Computed values

Calculations on a (10-11) slab of BaSn2Sb2 [R-3m, no. 166] (top layer half a plane of Ba, then Sn) with r2SCAN+rVV10 yield a surface formation energy of 0.6 J m-2. Calculations on the (010) surface of TmAu3 [Pmmn] (ending in half a plane of Au over TmAu) with r2SCAN yield a surface formation energy of 1.1 J m-2. With HSE06, we obtain for a (11-20) slab of Ir2CoPt [R3m, no. 160] (8.1 Å thick) (remark: doubtful: it includes the strain energy of another functional's geometry) a surface formation energy of 2.6 J m-2. Calculations on the (110) surface of Nb5GeSb2 [I4/mcm] with r2SCAN+rVV10 yield a surface formation energy of 1.9 J m-2. Calculations on a (001) slab of Sc3Si [P4_2/n, no. 86] (top layer Sc (out of ScSi), then Si (out of ScSi) and 2 Sc) with r2SCAN yield a surface formation energy of 1.4 J m-2. With r2SCAN, we obtain for a (110) slab of Mg(NO3)2 [Pa-3, no. 205] (top layer half a plane of O, then half a plane of O and NO) a surface formation energy of 0.4 J m-2. Calculations on a (110) slab of Sr2SiO3Cl2 [I4/m, no. 87] (top layer half a plane of Cl, then 2 O) with r2SCAN yield a surface formation energy of 0.6 J m-2. With r2SCAN, we obtain for a (110) slab of Zr3Sb [I-4, no. 82] (top layer Zr, then Zr and ZrSb) a surface formation energy of 1.4 J m-2. With r2SCAN, we obtain for a (001) slab of KBPO4F [Cc, no. 9] (remark: may be polar) a surface formation energy of 1.4 J m-2.